We ran HSE on Na<sub>2</sub>ClBr (space group #166) and found that its unit-cell volume (hexagonal axes) is 296.3 Å³ and its number of formula units Z is 3.

We ran MACE-MPA-0 (machine-learned potential) on AgInTe2 (space group I-42d) and found that its unit-cell volume is 561.4 Å³ and its number of atoms in the cell is 16.

We ran r²SCAN on Y2CuZn4Ga3 (space group P-4m2) and found that its unit-cell volume (10 atoms) is 175.6 Å³ and its volume per atom is 17.56 Å³.

When Ag2CdSnTe2Se2 (space group Fmm2) is calculated with r2SCAN+rVV10, the unit-cell volume (32 atoms) is 970.2 Å³ and the volume per atom is 30.32 Å³.

We ran r²SCAN on Li<sub>4</sub>Sr<sub>3</sub>Ge<sub>2</sub>N<sub>6</sub> (space group #12) and found that its unit-cell volume is 386.9 Å³, its number of formula units Z is 2 and its volume per atom is 12.90 Å³.

When Y<sub>2</sub>CoSe<sub>2</sub>F<sub>4</sub> (space group #10) is calculated with r2SCAN+rVV10, the unit-cell volume (Z = 2) is 285.5 Å³.

We ran r²SCAN on Y<sub>2</sub>Ti<sub>2</sub>Si<sub>3</sub> (space group #199) and found that its unit-cell volume is 533.4 Å³, its number of atoms in the cell is 28 and its volume per atom is 19.05 Å³.

We ran MACE-MPA-0 (machine-learned potential) on Ba<sub>4</sub>Al<sub>6</sub>O<sub>12</sub>S (space group #217) and found that its unit-cell volume is 889.4 Å³ and its number of atoms in the cell is 46.

When MgHg<sub>2</sub>ZnSe<sub>4</sub> (space group #25) is calculated with SevenNet-l3i5 (machine-learned potential), the unit-cell volume is 224.5 Å³ and the number of formula units Z is 1.

When Sr2OIBr (space group Ima2, orthorhombic) is calculated with WC, the unit-cell volume is 575.5 Å³ and the number of atoms in the cell is 20.

When CsCeCu<sub>2</sub>As<sub>2</sub> (space group #164) is calculated with r²SCAN, the unit-cell volume (Z = 1) is 149.0 Å³.

We ran r2SCANh on BaCdO<sub>2</sub> (space group #62) and found that its unit-cell volume is 268.8 Å³ and its number of atoms in the cell is 16.

We ran PBE0 on cubic BaTiO3 (space group Pm-3m) and found that its unit-cell volume is 62.90 Å³ and its number of formula units Z is 1.

We ran PBE+D3(BJ) on AgCuF<sub>4</sub> (space group #14) and found that its unit-cell volume (12 atoms) is 158.0 Å³.

When olivine-type Mg<sub>2</sub>GeSe<sub>4</sub> is calculated with AM05, the unit-cell volume is 670.6 Å³, the number of formula units Z is 4 and the volume per atom is 23.95 Å³.

When Cd<sub>4</sub>ZnSSe<sub>4</sub> (space group #160) is calculated with GGA-PBEsol, the unit-cell volume (hexagonal axes, 30 atoms) is 787.1 Å³ and the volume per atom is 26.24 Å³.

We ran SevenNet-0+D3(BJ) (machine-learned potential) on Pb3Zr2SnO9 (space group P3m1) and found that its unit-cell volume is 219.0 Å³, its number of atoms in the cell is 15 and its volume per atom is 14.60 Å³.

When Ag2SbInSe4 (space group Ama2) is calculated with r²SCAN, the unit-cell volume (Z = 4) is 941.5 Å³ and the volume per atom is 29.42 Å³.

We ran GGA-PBEsol on CsKPtTe2 (space group Imm2) and found that its unit-cell volume is 347.7 Å³ and its number of atoms in the cell is 10.

When Fe<sub>8</sub>Co<sub>2</sub>Pd<sub>4</sub>CuNi (space group #139) is calculated with MACE-MPA-0 (machine-learned potential), the unit-cell volume is 410.4 Å³, the number of formula units Z is 2 and the volume per atom is 12.83 Å³.

When NaHgSc2Te4 (space group P4/mmm) is calculated with PET-OMAD-S (machine-learned potential), the unit-cell volume (Z = 1) is 211.4 Å³.

We ran r²SCAN on Pb<sub>2</sub>SnF<sub>6</sub> (space group #44) and found that its unit-cell volume is 314.1 Å³, its number of formula units Z is 2 and its volume per atom is 17.45 Å³.

When NaLi2PbF8 (space group P2/m) is calculated with r²SCAN, the unit-cell volume (12 atoms) is 147.1 Å³.

When Mn<sub>4</sub>Co<sub>2</sub>Bi (space group #63) is calculated with r²SCAN, the unit-cell volume (Z = 4) is 463.4 Å³.

When Al<sub>3</sub>GaS<sub>6</sub> (space group #8) is calculated with r²SCAN, the unit-cell volume is 481.0 Å³, the number of formula units Z is 2 and the volume per atom is 24.05 Å³.

We ran HSE06+D3 on InAlS<sub>3</sub> (space group #4) and found that its unit-cell volume is 227.6 Å³ and its number of atoms in the cell is 10.

When Sb<sub>3</sub>Se<sub>2</sub> (space group #166) is calculated with r2SCAN+rVV10, the unit-cell volume (hexagonal axes) is 415.7 Å³, the number of atoms in the cell is 15 and the volume per atom is 27.71 Å³.

We ran r²SCAN on Ta<sub>4</sub>V<sub>4</sub>AlSn<sub>3</sub> (space group #10) and found that its unit-cell volume (Z = 1) is 202.5 Å³ and its volume per atom is 16.87 Å³.

When IrPtAl<sub>2</sub> (space group #123) is calculated with GGA-PBE, the unit-cell volume is 57.14 Å³ and the number of atoms in the cell is 4.

When YIn<sub>4</sub>P<sub>5</sub> (space group #119) is calculated with r2SCAN+D3(BJ)-ATM, the unit-cell volume is 531.4 Å³, the number of formula units Z is 2 and the volume per atom is 26.57 Å³.

We ran MACE-MPA-0 (machine-learned potential) on ScMn<sub>2</sub>Ga<sub>4</sub> (space group #139) and found that its unit-cell volume is 215.7 Å³ and its number of formula units Z is 2.

When elemental cadmium (space group #194) is calculated with r2SCAN+rVV10, the unit-cell volume is 85.12 Å³, the number of atoms in the cell is 4 and the volume per atom is 21.28 Å³.